Formula; Symmetry; Case; Functional; Remark; Result
Li3Fe2HP4O14; P-1, #2; -; r²SCAN+U; -; "principal EFG component V_zz at the Fe site 16.2 ×10²¹ V/m²; Fe quadrupolar asymmetry parameter η_Q 0.53; principal EFG component V_zz at the H site 0.57 ×10²¹ V/m²; H quadrupolar asymmetry parameter η_Q 0.76; absolute value of eQV_zz/h at the hydrogen nucleus 0.039 MHz; highest nuclear quadrupole resonance frequency of hydrogen 0.037 MHz"
Al4C2SeS; I-4, #82; point defect V_{S}; r²SCAN with HSE06 band edges; further charges may be stable; "0–0 transition energy for hole capture starting from charge state +1 1.47 eV; relaxation energy for hole capture in charge state +1 0.56 eV; mean phonon energy of the q → q + 1 hole-capture transition with q = +1 41 meV; lower bound on the HR factor for hole capture at charge +1 13.6; classical hole capture barrier from the configuration coordinate diagram (initial charge +1) 0.38 eV; PL peak position for radiative hole capture by the +1 charge state 0.91 eV"
MgAl2Te3Se; P1, #1; -; DFT (r2SCAN); signs depend on the cell's orientation; "d14 (SHG) -22.1 pm/V; d32 (SHG) -5.80 pm/V; d31 (SHG) 5.79 pm/V; d22 (SHG) -3.96 pm/V; d23 (SHG) -3.78 pm/V; d13 (SHG) -2.86 pm/V"
Ba2BiInS5; Cmc21; Bi vacancy; r²SCAN+rVV10 with HSE06 band edges; further charges may be stable; "transition level (+3/+1) above E_v 0.33 eV; transition level (+3/+1) below E_c 1.94 eV; transition level (+1/−3) above E_v 1.03 eV; transition level (+1/−3) below E_c 1.24 eV"
niobium nitride (001) (rock salt structure)/titanium nitride (001) interface; -; -; r²SCAN+rVV10; -; "work of interfacial separation per unit area 1.29 J/m²; work of adhesion (lesser of the work of separation and twice the metal surface energy) 1.29 J/m²; contact angle (CA) 106 degrees; interface spacing 2.28 Å"
Heusler Co2MnSb(110) surface; -; -; DFT (r2SCAN); -; surface energy 1.60 J/m²
NbPt2; Immm, #71; cell parameters taken from NbCo2; DFT (PBEsol); -; lowest q = 0 optical phonon frequency ν_opt (minus sign if imaginary) 179.8 1/cm
LiPtSn; P63/mmc, #194; -; DFT (r2SCAN); -; enthalpy of formation -0.67 eV atom⁻¹
NiFe2(PO4)2; P21/c, #14; -; hybrid DFT (HSE06); -; "high-frequency dielectric constant 3.06; refractive index n 1.75; refractive index anisotropy (Δn) 0.081; reflectance in the transparent region below the gap 0.074; high-frequency polarizability α_∞ 14.4 Å³ per formula unit"
Ga3PAsSb; P3m1, #156; -; hybrid DFT (HSE06); -; theoretical minimum direct energy gap 0.312 eV
TiSnO4; Cm; N on O's site, site 2a at 0.79 0 0.45, in the growth that favours it most; r²SCAN with HSE06 band edges; -; defect formation energy at mid-gap 2.80 eV
Sc3AgZn8; P3m1, #156; -; DFT (r2SCAN); -; density of states at the Fermi level 0.56 per eV per atom